We ran DFT-r2SCAN on C2 V3 (R-3c) and found that its mean atoms-in-molecules (AIM) basin volume for V is 9.6 Å³ and its mean atoms-in-molecules (AIM) basin volume for C is 11.1 Å³.
We ran r²SCAN shifted to the HSE06 gap on PbCeWO6 (P-31c) and found that its calculated absorption onset energy minus bandgap is 0.52 eV, its lowest photon energy with direct absorption coefficient α_dir ≥ 10 μm⁻¹ is 3.68 eV, its α at 589 nm (direct transitions only) is 0.00 per μm and its maximum theoretical PV efficiency for a 0.5-micrometer-thick absorber (direct absorption only) is 3.1 %.
When Ru1 Si3 Th1 (I4mm) is calculated with DFT-r2SCAN, the bulk modulus K is 137 GPa.
We ran r²SCAN + spin-orbit coupling on electron transport in La1 Rb1 S2 (R-3m) and found that its S (900 K, doping 1e+18 cm⁻³) is -698 uV/K, its S (900 K, doping 1e+19 cm⁻³) is -500 uV/K, its S (900 K, doping 1e+20 cm⁻³) is -304 uV/K and its S (900 K, doping 1e+21 cm⁻³) is -127 uV/K.
We ran DFT-r2SCAN on Ag1 N1 Sc1 Y2 (P4/mmm) and found that its Ag-site V_zz is 9.72 ×10²¹ V/m², its quadrupole asymmetry parameter for silver is 0.00, its N-site V_zz is -1.87 ×10²¹ V/m², its quadrupole asymmetry parameter for nitrogen is 0.00, its magnitude of the N quadrupole coupling constant is 0.925 MHz and its highest N NQR frequency is 0.694 MHz.
When Au1 Ge1 Sb1 (C2) is calculated with r²SCAN+rVV10, the fraction of incident sunlight absorbed by an opaque specimen is 46 %, the T_vis of a 10 nm film is 12 %, the bandwidth of hyperbolic dispersion is 0.00 eV and the average interband ε₂ between 800 and 2500 nm is 15.
When Pm-3m FeNi3(110) on Pnma LaLuO3(001) is calculated with r²SCAN+rVV10 (remark: this method failed a lab check: work of separation), the work of separation (WoS) is 2.13 J/m2.
When Fe3 Sc1 Zr2 (P4/mmm) is calculated with DFT-r2SCAN, the scandium 3d density of states at the Fermi energy per eV per scandium atom is 0.44, the zirconium 4d density of states at the Fermi energy per eV per zirconium atom is 0.38 and the iron 3d density of states at the Fermi energy per eV per iron atom is 1.47.